Calculated properties

| crystal | functional | remark | unrelaxed work of separation [J/m²] | spacing [Å] | work function of the contact [eV] | change of vacuum level on adding the sheet [eV] |
|---|---|---|---|---|---|---|
| Pd (110)/ML GaSe | r²SCAN+rVV10 | - | 1.262 | 2.166 | 4.850 | -0.337 |
| Pt (111)/ML PtTe2 | r²SCAN+rVV10 | - | 1.76 | 2.40 | 5.90 | -1.16 |
| TiS2/ML PbI2 | r²SCAN+rVV10 | - | 0.198 | 3.444 | 6.008 | -0.199 |
| Sn (100)/ML Bi2Se3 | r²SCAN+rVV10 | - | 0.400 | 3.152 | 4.200 | 0.461 |
| Os (0001)/ML ZrSe3 | r²SCAN+rVV10 | the sheet didn't stay whole | 2.046 | 2.444 | 5.497 | -0.592 |
| monolayer antimonene on Ti(10-11) | r²SCAN+rVV10 | the sheet didn't stay whole | 3.71 | 1.97 | 4.14 | 0.0916 |
| Bi (0001)/ML arsenene | r²SCAN+rVV10 | - | 0.314 | 3.069 | 4.014 | 0.112 |
| monolayer SnSe on W(100) | r²SCAN+rVV10 | the sheet didn't stay whole | 4.384 | 1.804 | 4.197 | 0.358 |
| VSe2/ML Sb2Te3 | r²SCAN+rVV10 | - | 0.290 | 3.42 | 5.23 | -0.366 |
| monolayer MoSSe (S side down) on Pt(100) | r²SCAN+rVV10 | - | 1.70 | 2.22 | 5.82 | -1.40 |
| Ag (111)/ML ZrSe2 | r²SCAN+rVV10 | - | 0.817 | 2.61 | 4.52 | 0.490 |
| TiTe2/ML WSSe (Se side down) | r²SCAN+rVV10 | - | 0.276 | 3.65 | 5.03 | 0.595 |
| ZrC (100)/ML BiOCl | r²SCAN+rVV10 | - | 0.394 | 3.012 | 4.162 | 0.187 |
| monolayer PbI2 on Ru(0001) | r²SCAN+rVV10 | - | 0.598 | 2.866 | 5.220 | -1.048 |
| TiSe2/ML GeS | r²SCAN+rVV10 | - | 0.322 | 3.15 | 5.52 | -0.263 |
| TiS2/ML MoS2 | r²SCAN+rVV10 | - | 0.282 | 3.299 | 5.981 | -0.158 |